Ag2IrMg3 (#65) / DFT (r2SCAN) / plasma energy 5.47 eV / RMS Fermi velocity 7.87 ×10⁵ m/s / resistivity–mean free path product (ρλ) 13.9 ×10⁻¹⁶ Ω m² / minimum plasma frequency 5.35 eV / highest plasma frequency ω_p in any direction 5.59 eV / ρ × λ (best axis) 13.0 ×10⁻¹⁶ Ω m²
GaAuGeO5 (#2) / DFT (r2SCAN) / mass per unit volume 7.30 g cm⁻³ / E_coh per atom 4.34 eV per atom
3R-tungsten(IV) selenide, Br_Se center, site 3a at 0 0 0.42 / r²SCAN+rVV10 with HSE06 band edges / number of unpaired electrons in the +1 charge state 0.00 / number of unpaired electrons in the 0 charge state 1
RbK2NpO5 (Immm) / hybrid DFT (HSE06) / calculated smallest direct band-gap energy E_g,dir 3.19 eV / calculated band gap with SOC 2.64 eV / calculated spin-orbit-corrected direct band-gap energy 2.77 eV